[r²SCAN with HSE06 band edges] delafossite AgScO2 (R-3m), Ag on Sc's site: charge-state transition level (-1/-2) referenced to the VBM = 1.94 eV, charge-state transition level (-1/-2) under the CBM = 1.57 eV
[DFT (r2SCAN)] GaN, C–vacancy defect pair (C_{N}–V_{N}): charge-state transition level (+2/0) referenced to the VBM = 0.33 eV
[r²SCAN with HSE06 band edges] Ru3Al2Si3 (P-1), interstitial Al (remark: further charges may be stable): charge-state transition level (+3/+1) referenced to the VBM = 0.41 eV, charge-state transition level (+3/+1) under the CBM = 0.19 eV
[hybrid DFT (HSE06)] ScAl3N4 (Cm, no. 8), missing N atom (V_{N}), Wyckoff site 2a, x = 0.3, y = 0, z = 0.29 (remark: further charges may be stable): charge-state transition level (+3/+2) referenced to the VBM = 1.52 eV, charge-state transition level (+3/+2) under the CBM = 3.50 eV, charge-state transition level (+2/+1) referenced to the VBM = 1.85 eV, charge-state transition level (+2/+1) under the CBM = 3.17 eV, charge-state transition level (+1/0) referenced to the VBM = 3.96 eV, charge-state transition level (+1/0) under the CBM = 1.07 eV
[DD-RSH-CAM] Y4Zr3O12 (P-1, no. 2), Y-site Mg (Mg_{Y}), lattice site 2i, frac. coords [0.3, 0.13, 0.61]: charge-state transition level (+2/+1) referenced to the VBM = 1.54 eV, charge-state transition level (+2/+1) under the CBM = 5.61 eV, charge-state transition level (+1/-1) referenced to the VBM = 1.98 eV, charge-state transition level (+1/-1) under the CBM = 5.18 eV
[DFT (r2SCAN)] amorphous SnO2, Sn-site Ti (Ti_{Sn}), site-averaged (remark: the same calculation in HSE06 failed its lab check; a learned potential made the glass): charge-state transition level (+1/0) referenced to the VBM = 0.19 eV
[hybrid DFT (HSE06)] tetragonal Al2S3, interstitial S (S_{i}) (remark: further charges may be stable): charge-state transition level (0/-2) referenced to the VBM = 2.30 eV, charge-state transition level (0/-2) under the CBM = 0.28 eV
[r²SCAN with HSE06 band edges] K2NiF4-type Ba2ZrO4, missing Ba atom (V_{Ba}) (remark: further charges may be stable): charge-state transition level (+2/-1) referenced to the VBM = 0.29 eV, charge-state transition level (+2/-1) under the CBM = 4.31 eV, charge-state transition level (-1/-2) referenced to the VBM = 1.06 eV, charge-state transition level (-1/-2) under the CBM = 3.54 eV
[PBE0] monoclinic HfO2, Ti–F defect pair (Ti_{Hf}–F_{i}) (remark: the host may rearrange around Ti_Hf–F_i(0); Ti_Hf–F_i can rearrange into a lower defect): charge-state transition level (0/-1) referenced to the VBM = 1.71 eV
[hybrid DFT (HSE06)] chalcopyrite ZnSnP2, interstitial P (P_{i}): charge-state transition level (+1/0) referenced to the VBM = 0.73 eV, charge-state transition level (+1/0) under the CBM = 0.95 eV, charge-state transition level (0/-1) referenced to the VBM = 1.26 eV, charge-state transition level (0/-1) under the CBM = 0.41 eV
[r²SCAN+rVV10 with HSE06 band edges] KF·2H2O (Pmc21), H vacancy, site 2b at 0.5 0.27 0.71: charge-state transition level (0/-1) referenced to the VBM = 3.38 eV, charge-state transition level (0/-1) under the CBM = 3.89 eV
[r²SCAN+rVV10 with HSE06 band edges] K4BeP2 (R-3m), Ni on Be's site (remark: further charges may be stable): charge-state transition level (0/-1) referenced to the VBM = 1.78 eV, charge-state transition level (0/-1) under the CBM = 0.11 eV